β-(AlxGa1−x)2O3 (x = 0.25)/β-(AlxGa1−x)2O3 (x = 0.75) heterostructure, coherently strained to (−201)-oriented β-Al0.5Ga1.5O3 / a dielectric-dependent hybrid with spin–orbit coupling (remark: this method failed a lab check: barrier for holes) / VBO (β-Al0.5Ga1.5O3 − β-Al1.5Ga0.5O3): 0.351 eV
antifluorite disodium selenide / PBE0 / calculated minimum vertical gap between the valence and conduction bands: 3.63 eV